DFT results

| Crystal | Space group | Functional | Mean linear thermal expansion at 300 K in the full quasi-harmonic approximation by r2SCAN [10⁻⁶/K] | Share of the positive part of the expansion at 300 K that modes with a negative Grüneisen parameter cancel, by r2SCAN [%] | Mismatch between 21 × 10⁻⁶/K and the mean linear thermal expansion at 300 K by r2SCAN [10⁻⁶/K] |
|---|---|---|---|---|---|
| Al5Ni4Mn7 | P-43m | r2SCAN meta-GGA | 16.2 | 0.00 | 6.0 |